Calculated properties

| Compound | Space group | Method | Remark | Result |
|---|---|---|---|---|
| cubic Y₃ScO | Pm3̄m | HISS | - | unit cell volume (Z = 1) 118.0 Å³ |
| cubic Si₅C₃ | P4̄3m | Tersoff (force field) | - | unit cell volume (8 atoms) 99.70 Å³ |
| U2O2Se | P-3m1 | r²SCAN | - | unit cell volume 94.20 Å³; number of atoms in the cell 5 |
| tetragonal Ga₂GeSe | I4̄2d | SevenNet-0 (machine-learned potential) | - | unit cell volume 393.3 Å³; number of atoms in the cell 16 |
| trigonal Ba₂Rh₄GaSb | P3̄m1 | r2SCAN+rVV10 | - | unit cell volume 191.6 Å³; number of atoms in the cell 8 |
| triclinic MnZnF₄ | P1 | PBEsol | not the ground state | unit cell volume (24 atoms) 289.3 Å³ |
| orthorhombic mercury telluride (HgTe) | Pnma | r2SCAN+D4 | - | unit cell volume (Z = 4) 267.8 Å³ |
| NdB3O6 | C2/c | r²SCAN | - | unit cell volume (Z = 4) 406.0 Å³; volume per atom 10.15 Å³ |
| monoclinic Gd₂Mn₂C₃ | C2/m | r²SCAN | - | unit cell volume (Z = 2) 190.7 Å³; volume per atom 13.62 Å³ |
| tetragonal BaNb₇O₉ | P4/mmm | r²SCAN | - | unit cell volume 219.6 Å³; number of formula units Z 1; volume per atom 12.92 Å³ |
| triclinic C₂₄H₂₄B₂O₆ | P1̄ | r2SCAN+rVV10 | - | unit cell volume (56 atoms) 493.9 Å³; volume per atom 8.820 Å³ |
| hexagonal boron nitride | - | GFN1-xTB (tight binding) | - | unit cell volume (4 atoms) 37.28 Å³ |
| orthorhombic Co₄HfNbSi₄ | Cmmm | MACE-MPA-0 (machine-learned potential) | - | unit cell volume (20 atoms) 260.1 Å³ |
| cinnabar-type mercury selenide | - | r2SCAN+D4 | - | unit cell volume 160.4 Å³; number of atoms in the cell 6 |
| orthorhombic Ga₂AlN₃ | C222₁ | PBEsol | - | unit cell volume 265.5 Å³; number of formula units Z 4 |
| Mg3Hg4Pb | P4/mmm | PBEsol | - | unit cell volume (Z = 1) 174.7 Å³; volume per atom 21.84 Å³ |